DFT results

Task: estimate the mBEEF result for HfTi2S3 [P-62c, hexagonal].
Answer: cell volume V (Z = 2) 186.4 Å³ and volume per atom 15.53 Å³

Task: estimate the DFT-PBEsol result for Zn2In3 [P4/mbm].
Answer: cell volume V 213.3 Å³, number of atoms in the cell 10 and volume per atom 21.33 Å³

Task: estimate the PET-OMat-S (machine-learned potential) result for MnFeCoPd [P4mm, tetragonal] (remark: doubtful: it relaxed to a cell whose proportions differ from the given one's by over 8%).
Answer: cell volume V 52.32 Å³ and number of formula units Z 1

Task: estimate the DFT (LDA) result for Al2Ga3N3As2 [R3m, rhombohedral].
Answer: cell volume V (hexagonal axes, Z = 3) 446.6 Å³ and volume per atom 14.89 Å³

Task: estimate the DFT-PBEsol result for antifluorite Mg2Sn [Fm-3m, cubic].
Answer: cell volume V 306.4 Å³ and number of formula units Z 4

Task: estimate the DFT-PBEsol result for AlN.
Answer: cell volume V (Z = 2) 41.90 Å³

Q: What does DFT-r2SCAN give for Na2CuF4 [P21/c]?
A: The cell volume V is 166.6 Å³ and the number of formula units Z is 2.

Q: What does DFT (LDA) give for rock-salt AgCl [Fm-3m]?
A: The cell volume V (8 atoms) is 156.3 Å³.

Task: estimate the r2SCAN+U result for Ba2NiPtO6 [R-3m, rhombohedral].
Answer: cell volume V (hexagonal axes) 819.0 Å³ and number of atoms in the cell 60

Q: What does SCAN give for ZrGa2Al [I-4m2, tetragonal]?
A: The cell volume V (Z = 2) is 137.2 Å³.

Task: estimate the DFT-PBE result for NaMgHBr2 [Pmmm].
Answer: cell volume V (5 atoms) 110.6 Å³

Task: estimate the SevenNet-l3i5 (machine-learned potential) result for Ti6CSe2 [C2/m, monoclinic].
Answer: cell volume V 276.6 Å³, number of formula units Z 2 and volume per atom 15.37 Å³

Task: estimate the DFT-r2SCAN result for KCl.
Answer: cell volume V 245.3 Å³ and number of atoms in the cell 8

Task: estimate the DFT-PBEsol result for MgCrSi [C2, monoclinic].
Answer: cell volume V 278.3 Å³ and number of atoms in the cell 18

Task: estimate the DFT-HSE06 result for TaNbW2 [P2/m, monoclinic].
Answer: cell volume V 66.65 Å³, number of formula units Z 1 and volume per atom 16.66 Å³

Q: What does DFT-r2SCAN give for MgTi4Fe2 [I4/mmm]?
A: The cell volume V (14 atoms) is 222.6 Å³.